{"compound": "Hf4RhZn", "space_group": "P4/mmm", "method": "DFT-r2SCAN", "shortest Hf–Rh bond length [Å]": 2.82, "shortest Hf–Zn bond length [Å]": 2.89}
{"compound": "Mg2Ni3Si", "space_group": "P63/mmc", "method": "DFT-r2SCAN", "shortest Ni–Si bond length [Å]": 2.34, "shortest Mg–Ni bond length [Å]": 2.70}
{"compound": "C7H8Cl2O4", "space_group": "C2", "method": "r²SCAN+rVV10", "shortest C–H bond length [Å]": 1.09, "shortest C–O bond length [Å]": 1.18, "shortest C–Cl bond length [Å]": 1.79}
{"compound": "La2Sc2Si2C", "space_group": "I4/mmm", "method": "DFT-r2SCAN", "shortest Sc–C bond length [Å]": 2.24, "shortest La–C bond length [Å]": 2.62, "shortest Sc–Si bond length [Å]": 2.98}
{"compound": "C3H8CoN2O6", "space_group": "P212121", "method": "r²SCAN+U+rVV10", "shortest N–H bond length [Å]": 1.02, "shortest H–C bond length [Å]": 1.10, "shortest C–O bond length [Å]": 1.25, "shortest Co–O bond length [Å]": 2.06}
{"compound": "C10H14Cl2N8O3", "space_group": "P-1", "method": "r²SCAN+rVV10", "shortest H–N bond length [Å]": 1.02, "shortest C–H bond length [Å]": 1.08, "shortest C–O bond length [Å]": 1.23, "shortest C–N bond length [Å]": 1.31, "shortest C–Cl bond length [Å]": 1.71}
{"compound": "Sc3MnCu2", "space_group": "P4/mmm", "method": "DFT-r2SCAN", "shortest Sc–Cu bond length [Å]": 2.78, "shortest Sc–Mn bond length [Å]": 2.94}
{"compound": "FePd5As", "space_group": "P4/mmm", "method": "DFT-r2SCAN", "shortest Pd–As bond length [Å]": 2.50, "shortest Fe–Pd bond length [Å]": 2.75, "closest Pd–Pd contact distance [Å]": 2.75}
{"compound": "IrAsTe4", "space_group": "P2/m", "method": "r²SCAN+rVV10", "shortest Ir–Te bond length [Å]": 2.64, "shortest As–Te bond length [Å]": 2.84}
{"compound": "Ca3H5Cl", "space_group": "Cmcm", "method": "DFT-r2SCAN", "shortest Ca–H bond length [Å]": 2.19, "closest H–H contact distance [Å]": 2.45, "shortest Ca–Cl bond length [Å]": 2.91}
{"compound": "Ag2PbCdF6", "space_group": "P21/c", "method": "DFT-r2SCAN", "shortest Cd–F bond length [Å]": 2.21, "shortest Ag–F bond length [Å]": 2.38, "shortest Pb–F bond length [Å]": 2.41}
{"compound": "C10H11ClO3", "space_group": "Cc", "method": "r²SCAN+rVV10", "shortest C–H bond length [Å]": 1.08, "shortest C–O bond length [Å]": 1.36, "shortest C–Cl bond length [Å]": 1.79}
{"compound": "CaRhPtGa2", "space_group": "I-4m2", "method": "DFT-r2SCAN", "shortest Pt–Ga bond length [Å]": 2.47, "shortest Rh–Ga bond length [Å]": 2.47, "shortest Ca–Ga bond length [Å]": 3.23}
{"compound": "VFe4Ir", "space_group": "C2/m", "method": "DFT-r2SCAN", "closest Fe–Fe contact distance [Å]": 2.47, "shortest V–Fe bond length [Å]": 2.55, "shortest Fe–Ir bond length [Å]": 2.57}
{"compound": "cubic antiperovskite Sr3GeO", "space_group": "Pm-3m", "method": "r²SCAN+rVV10", "shortest Sr–O bond length [Å]": 2.51, "shortest Sr–Ge bond length [Å]": 3.55}
{"compound": "W2Zn9Ga3", "space_group": "P-3m1", "method": "DFT-r2SCAN", "closest Zn–Zn contact distance [Å]": 2.59, "shortest W–Ga bond length [Å]": 2.61}
{"compound": "Ag2ZnGeTe4", "space_group": "I-42m", "method": "r²SCAN+rVV10", "shortest Ge–Te bond length [Å]": 2.63, "shortest Zn–Te bond length [Å]": 2.67, "shortest Ag–Te bond length [Å]": 2.74}
{"compound": "YZrCu2", "space_group": "P4/mmm", "method": "DFT-r2SCAN", "shortest Zr–Cu bond length [Å]": 2.78, "shortest Y–Cu bond length [Å]": 3.06}
{"compound": "KMg3AlSi3O10(OH)2", "space_group": "P1", "method": "DFT-r2SCAN", "shortest H–O bond length [Å]": 0.96, "shortest Si–O bond length [Å]": 1.59, "shortest Al–O bond length [Å]": 1.73, "shortest Mg–O bond length [Å]": 2.00, "shortest K–O bond length [Å]": 2.73}
{"compound": "K3VTe4", "space_group": "I-43m", "method": "r²SCAN+rVV10", "shortest V–Te bond length [Å]": 2.51, "shortest K–Te bond length [Å]": 3.42}
{"compound": "Mg5VO6", "space_group": "C2/m", "method": "r²SCAN+U", "shortest Mg–O bond length [Å]": 2.07, "shortest V–O bond length [Å]": 2.15}
{"compound": "Ni5PdZn6", "space_group": "Cmmm", "method": "DFT-r2SCAN", "shortest Ni–Zn bond length [Å]": 2.47, "shortest Pd–Zn bond length [Å]": 2.55}
{"compound": "La(SH)3", "space_group": "P63/m", "method": "DFT-r2SCAN", "shortest H–S bond length [Å]": 1.34, "shortest La–S bond length [Å]": 3.04}
{"compound": "CuSnH2F8", "space_group": "P-1", "method": "r²SCAN+rVV10", "shortest H–F bond length [Å]": 1.01, "shortest Cu–F bond length [Å]": 1.88, "shortest Sn–F bond length [Å]": 1.90}